crystal & space group & case & method & result \\
\hline
NixMg1−xTiO3 (x = 0.25) & R-3, No. 148 & random mixed crystal & r2SCAN+U & mean sizes of spin moments in atomic spheres (Ni) 1.69 μB \\
C15 ScIr2 & - & - & r2SCAN & states at Fermi level with spin-orbit coupling 0.70 per eV per atom; cohesive energy with spin-orbit coupling 6.42 eV/atom \\